Calculated properties

Ti4FeAu (P4/mmm) by LAK (remark: doubtful: it includes the strain energy of another functional's geometry) => heat of formation -0.12 eV atom⁻¹
La2ScZnO (P4/mmm) by DFT-r2SCAN => DOS(E_F) 0.82 per eV per atom
Cu2CdSiTeS3 (Cm), at 300 K by DFT-r2SCAN => lattice thermal conductivity along the a axis 3.8 W/m·K, phonon thermal conductivity along b 3.4 W/m·K, κ_ph ∥ c 3.4 W/m·K
Sr2ZnGe (P2_1/m) by DFT-r2SCAN => cell volume per atom 29.8 Å³/atom
IrZnGa (Fdd2), (110) surface plane by DFT-r2SCAN => surface energy 1.61 J m-2
Ba2CoAgN (P4/mmm) by r2SCAN+rVV10 => near-Fermi-level density of states (DOS, window half-width ≈ 0.4 eV) 0.458 states/eV per atom
La6AsP2Se3 (C2/m) by r2SCAN+rVV10 => ρλ product along the least favorable axis 24.8 ×10⁻¹⁶ Ω m²
bcc V(100)/cubic LaMg2(100) interface by r2SCAN+rVV10 => interface separation energy 2.37 J m-2, d_min (film–substrate) 2.60 Å, work function difference (V minus LaMg2) 1.06 eV
Zr4IrCu (P4/mmm) by DFT-r2SCAN => Ir atomic magnetic moment μ(Ir) 0.07 μ_B
Y2SiO5 (P21/c), Fe on Y's site, site 4e at 0.03 0.13 0.23 by r2SCAN with HSE06 band edges => acceptor level (0/1-) above E_v 3.41 eV, acceptor level (0/1-) below E_c 3.11 eV, double acceptor level (1-/2-) above E_v 5.52 eV, double acceptor level (1-/2-) below E_c 1.00 eV, triple acceptor level (2-/3-) above E_v 6.42 eV
LiTlNpCl6 (P-31c) by r2SCAN+rVV10 => CBM effective mass 26.00 mₑ
K2Cd3Br8 (C2/m) by r2SCAN+rVV10 => cell volume per atom 32.9 Å³/atom